DFT results

Crystal	Symmetry	Case	Theory	Intrinsic resistivity at 300 K [uOhm cm]
calcium tin germanide Ca2SnGe2	No. 127	-	PBEsol + SOC	34
Hf4N2AsTe	P-6m2	on the lattice of Hf4C2AsTe	r²SCAN	57
ScAu2Al	Fm-3m	-	r²SCAN	40
intermetallic W2IrPt	No. 47	-	r²SCAN	20
silver tin telluride Ag3SnTe4	No. 121	-	PBEsol + SOC	62
intermetallic TbPdSn	No. 62	-	r²SCAN	41
Mg2Ag6B	Fm-3m	on the lattice of Mg2Pt6B	GGA-PBEsol	12
indium titanium nitride InTi4N3	No. 194	-	r²SCAN	67
intermetallic TiTa5Ir2	No. 115	-	r²SCAN	24
AgNi2InSb	P3m1	-	r²SCAN	12
intermetallic Li2RhIn	No. 216	on the lattice of Li2AgIn	r²SCAN	11
Hf2N	Pnnm	-	GGA-PBEsol	27
intermetallic SrCuAg	No. 187	-	r²SCAN	9
strontium ruthenium iridium arsenide SrRuIrAs2	No. 119	on the lattice of BaRuIrAs2	r²SCAN	64
Co6Ge2Si	No. 38	-	GGA-PBEsol	120
intermetallic YLaNi4Ga2	No. 187	-	GGA-PBEsol	21